La2MnZrS6 (P21/c) by r2SCAN meta-GGA -> electron effective mass for density of states calculations 2.0 m_e, conduction band effective density of states N_c at room temperature 7e+19 per cm³, energy distance to the next-lowest conduction band with the same spin orientation 0.02 eV, effective mass of holes 3.3 m_e, hole DOS effective mass 2.8 m_e, N_V (300 K) 1.2e+20 per cm³
Tl2CeP2S7 (P21/c) by DFT (PBE) -> a-axis length 9.821 Å, cell length b 6.782 Å, unit cell dimension c 21.583 Å, unit-cell angle β 110.12 deg
As2S5 (arsenic(V) sulfide) (Fdd2) by r2SCAN+rVV10 and r2SCAN -> frequency of the strongest IR mode 334 1/cm, I_IR of the strongest band 457 km/mol, combined IR intensity of all vibrational modes 1056 km/mol, highest polar LO phonon frequency 507 1/cm
La3Al2(011) surface (Immm) by r2SCAN meta-GGA -> surface formation energy 0.86 J m-2
K3BAs2 (C2/c), substitutional germanium on the arsenic site by r2SCAN+rVV10 with HSE06 band edges (remark: further charges may be stable) -> unpaired electron number in the q = 0 state 1, unpaired electron number in the q = -1 state 0.00
CoPd3 (Pm-3m) by r2SCAN meta-GGA -> average DOS within approximately ±0.4 eV of the Fermi level 1.074 states/eV per atom, electron spin polarization in an energy window around E_F -54.62 %, ω_max(Γ) of the simulation cell 258.7 1/cm, maximum atom-resolved spin moment 2.278 Bohr magnetons [observed: CoPd3 (phase not stated): ordered moment 2 μB (for Co, neutron diffraction)]
Sr2Rh (Fm-3m) by r2SCAN meta-GGA -> a-axis length 7.295 Å, theoretical density 4.758 g/cm3, avg. NN distance r_NN 3.159 Å, average bond length from Rh to its 8 closest atoms 3.159 Å
VCrB3 (Cmcm) by r2SCAN meta-GGA -> elastic stiffness C11 480 GPa, elastic stiffness C12 103 GPa, elastic stiffness C13 107 GPa, elastic stiffness C22 640 GPa, elastic stiffness C23 85.4 GPa, elastic stiffness C33 634 GPa
CdSb2S4 (C2/m) by rVV10 -> direction-averaged hole mass m_h (harmonic mean) 0.734 m_e, G_VRH 10.79 GPa, Young's modulus (Voigt–Reuss–Hill average) 29.11 GPa, ω_max(Γ) of the simulation cell 295.3 1/cm, ν_H 0.349
SrV(BO3)2 (P-1) by r2SCAN+U -> computed band gap 1.27 eV
amorphous Ge29Si18Se53 by r2SCAN+rVV10 (remark: a learned potential made the glass) -> average Ge Born effective charge Z* 1.49 e, average Se Born effective charge Z* -1.54 e, average Si Born effective charge Z* 2.18 e
MgLa2TiO6 (P2_1/c), substitutional carbon on the oxygen site (site 3 of 3), 1 in every 24 substituted by r2SCAN meta-GGA -> computed widest band gap in the vicinity of the Fermi level 1.126 eV, computed ε(lowest unoccupied) − ε(highest occupied) 1.126 eV